DFT results

## MgGeS2 in P4/mmm
GAM results
conventional cell volume (Z = 1): 79.04 Å³

## O in Cmcm
optB88-vdW results
conventional cell volume: 92.49 Å³
number of atoms in the cell: 8

## rock-salt PbSe in Fm-3m
optB88-vdW results
conventional cell volume (8 atoms): 248.3 Å³
volume per atom: 31.04 Å³

## CrHfN in Cmmm
PET-OMat-S (machine-learned potential) results
conventional cell volume (Z = 4): 150.1 Å³
volume per atom: 12.51 Å³

## BiAuOS in Cmme
r²SCAN results
conventional cell volume: 295.3 Å³
number of formula units Z: 4

## Bi2Yb4O in I4/mmm
SevenNet-l3i5 (machine-learned potential) results
conventional cell volume (Z = 2): 358.5 Å³

## Ac3SbO3 in Pnma
r²SCAN results
conventional cell volume: 1388 Å³
number of formula units Z: 8
volume per atom: 24.78 Å³

## full-Heusler SnPd2Mn
MACE-MPA-0 (machine-learned potential) results
conventional cell volume (Z = 4): 264.4 Å³

## Zn2MgCdSe4 in P-42m
PET-MAD-S 1.6 (machine-learned potential) results
conventional cell volume: 200.1 Å³
number of formula units Z: 1

## IrRuLaAsP in Imm2
r²SCAN results
conventional cell volume (10 atoms): 187.3 Å³
volume per atom: 18.73 Å³

## SnBa in R-3m
PET-OMat-S (machine-learned potential) results
conventional cell volume (hexagonal axes, Z = 3): 250.4 Å³

## InBiS3 in P21/m
r²SCAN results
conventional cell volume: 257.7 Å³
number of formula units Z: 2

## GaAlPBi in Pm
GGA-PBE results
conventional cell volume (Z = 2): 213.1 Å³

## FeCr3W2 in Amm2
MACE-MPA-0 (machine-learned potential) results
conventional cell volume: 158.6 Å³
number of formula units Z: 2

## NbMnCa2O6 in P21/c
r²SCAN+U results
conventional cell volume: 233.2 Å³
number of formula units Z: 2

## Ta2BC in Cmcm
r²SCAN results
conventional cell volume: 181.1 Å³
number of atoms in the cell: 16